| crystal | space group | method | result |
|---|---|---|---|
| Zr2Fe3Pd | R-3m | r²SCAN | unit cell volume (hexagonal axes) 279.2 Å³; number of atoms in the cell 18 |
| Ti2NbWCu2 | P4mm | GGA-PBEsol | unit cell volume 88.11 Å³; number of formula units Z 1 |
| C13H8Br3CuN2O | Pc | r2SCAN+rVV10 | unit cell volume (56 atoms) 671.4 Å³ |
| TiNb5C5 | C2/m | r²SCAN | unit cell volume (22 atoms) 262.0 Å³ |
| CoCuZn2Sb2 | I-42d | r2SCAN+rVV10 | unit cell volume (24 atoms) 412.8 Å³ |
| LiHO | Pmc21 | GGA-PBE | unit cell volume (12 atoms) 95.17 Å³; volume per atom 7.931 Å³ |
| CsGaGe2Te6 | P1 | HSEsol | unit cell volume (Z = 1) 349.5 Å³ |
| GaScO3 | R3c | PET-OMat-S+D3(BJ) (machine-learned potential) | unit cell volume (hexagonal axes) 323.9 Å³; number of atoms in the cell 30 |
| TiV2O4 | C2/m | r²SCAN | unit cell volume 144.1 Å³; number of atoms in the cell 14 |
| Au2I3 | R-3c | PET-MAD-S 1.6 (machine-learned potential) | unit cell volume (hexagonal axes) 941.8 Å³; number of atoms in the cell 30 |
| SmAsO4 | I41/a | r²SCAN | unit cell volume (Z = 4) 295.7 Å³; volume per atom 12.32 Å³ |
| MgCd3Se4 | P-43m | HSE | unit cell volume 226.5 Å³; number of atoms in the cell 8 |
| YLuAl2O6 | R3 | MACE-MPA-0 (machine-learned potential) | unit cell volume (hexagonal axes, Z = 3) 341.7 Å³ |
| LaEr2NC2 | P-3m1 | GGA-PBEsol | unit cell volume (Z = 1) 94.54 Å³ |
| LaCrCl2F4 | I4/mmm | optPBE-vdW | unit cell volume (16 atoms) 373.4 Å³ |
| Ag3NbSeTe3 | R3m | MACE-MPA-0 (machine-learned potential) | unit cell volume (hexagonal axes, Z = 3) 796.2 Å³; volume per atom 33.18 Å³ |
| Zr2Al | I4/mcm | r²SCAN | unit cell volume 252.2 Å³; number of formula units Z 4; volume per atom 21.02 Å³ |
| Zr3NbN3 | Cmcm | GGA-PBEsol | unit cell volume 363.4 Å³; number of formula units Z 4; volume per atom 12.98 Å³ |
| thorium oxysulfide (ThOS) | P4/nmm | r²SCAN | unit cell volume 107.2 Å³; number of formula units Z 2 |
| wurtzite GaAs | P63mc | SevenNet-0 (machine-learned potential) | unit cell volume 95.22 Å³; number of formula units Z 2; volume per atom 23.81 Å³ |
| CoTiWO6 | P-31c | r2SCAN+U | unit cell volume (Z = 2) 196.7 Å³; volume per atom 10.93 Å³ |
| Cu2AlInO4 | R-3m | HSE | unit cell volume (hexagonal axes, 48 atoms) 567.7 Å³; volume per atom 11.83 Å³ |
| Ti5RhIr6 | Immm | r²SCAN | unit cell volume (24 atoms) 352.8 Å³ |
| Cu4AlGa3Te8 | C2 | GGA-PBEsol | unit cell volume 858.9 Å³; number of atoms in the cell 32; volume per atom 26.84 Å³ |
| Rb3AlP2 | Ibam | r2SCAN+rVV10 | unit cell volume (24 atoms) 750.2 Å³ |
| Ag8Zn | I4/mmm | r²SCAN | unit cell volume 304.4 Å³; number of formula units Z 2 |
| CuTaTc2S4 | P-1 | r²SCAN | unit cell volume 273.4 Å³; number of atoms in the cell 16 |
| TiMo2NiP4 | P-3m1 | r²SCAN | unit cell volume (Z = 1) 112.9 Å³ |
| tantalum metal (Ta) | Im-3m | EAM (force field) | unit cell volume 36.07 Å³; number of atoms in the cell 2 |
| antipovite (Cu5O2(PO4)2) | - | HSE | unit cell volume 200.6 Å³; number of atoms in the cell 17 |
| bismuth(III) oxide (Bi2O3) | P41212 | r2SCAN+rVV10 | unit cell volume (Z = 4) 326.2 Å³ |
| ScHf5 | P-62m | OFR2 | unit cell volume (Z = 1) 131.8 Å³ |